{"compound": "Ge3 S4 Sn1", "space_group": "Pm", "method": "r2SCAN+SOC", "remark": "The undoped crystal's own electrons and holes change the coefficient by 10 μV/K or more up to 10¹⁸ per cm³ at 900 K, and the second set's often at heavier doping and lower temperature too. Those values hang on the gap, and on giving electrons and holes the same relaxation time. r2SCAN usually makes a gap too narrow. HSE06 gives these bands a gap of 1.45 eV", "Seebeck coefficient at zero doping and 600 K with 1/τ(E) ∝ DOS(E) [uV/K]": -618, "Seebeck coefficient at zero doping and 900 K with 1/τ(E) ∝ DOS(E) [uV/K]": -473}
{"compound": "Br5 I1 V2", "space_group": "P1", "method": "hybrid DFT (HSE06)", "calculated smallest direct gap [eV]": 2.28, "calculated SOC-corrected band gap [eV]": 2.16}
{"compound": "RbCd4P2Sb", "space_group": "R-3m", "system": "on the lattice of RbCd4P2As", "method": "hybrid DFT (HSE06)", "calculated energy band gap [eV]": 0.51}
{"compound": "N3 Ti2 V1", "space_group": "P63/mmc", "method": "DFT (r2SCAN)", "remark": "the magnetic order is undecided", "net spin moment [μ_B/atom]": 0.00}
{"compound": "Sc2CoAl3", "space_group": "P63/mmc", "system": "(10-10) surface, 9.1 Å film", "method": "DFT (r2SCAN)", "workfunction [eV]": 3.55}
{"compound": "Al1 As1 Ga3 Sb3", "space_group": "Pmm2", "method": "hybrid DFT (HSE06)", "average electron effective mass [mₑ]": 0.13}
{"compound": "Pb2Cd2STe3", "space_group": "C2/m", "method": "DFT (r2SCAN)", "a-axis length [Å]": 14.45, "unit cell dimension b [Å]": 4.402, "cell parameter along the c axis [Å]": 7.538, "ρ [g cm⁻³]": 7.454, "mean distance to the closest neighbouring atom [Å]": 2.961, "β angle of the conventional unit cell [°]": 101.5}
{"compound": "Ge1 O8 P2 Sr1", "space_group": "C2/m", "method": "DFT (r2SCAN)", "lowest zone-centre optic mode frequency (negative when imaginary) [cm⁻¹]": 58.49, "average electronic part of the relative permittivity": 2.803, "orientationally averaged refractive index in the long-wavelength limit": 1.674}
{"compound": "La8Ge3Se5", "space_group": "R-3m", "system": "neutral Ge vacancy, 32-atom cell", "method": "hybrid DFT (HSE06)", "N(E) within ~0.4 eV of E_F [states/eV per atom]": 0.327}
{"compound": "Ge1 W3", "space_group": "Pm-3n", "method": "DFT (r2SCAN)", "interband contribution to ε_2 at 0.5 eV": 70, "interband contribution to ε_2 at 0.75 eV": 35, "interband contribution to ε_2 at 1 eV": 32, "interband contribution to ε_2 at 1.25 eV": 20, "interband contribution to ε_2 at 1.5 eV": 14, "interband contribution to ε_2 at 2 eV": 26}
{"compound": "Ir3Pd5", "space_group": "C2/c", "method": "PET-MAD-S 1.6 (machine-learned potential)", "elastic Debye temperature θ_D [K]": 296.2}
{"compound": "Bi2 La3 Se1", "space_group": "P-3m1", "system": "(10-10) facet, film thickness 3.9 Å", "method": "DFT (r2SCAN)", "surface energy γ [J/m2]": 1.15}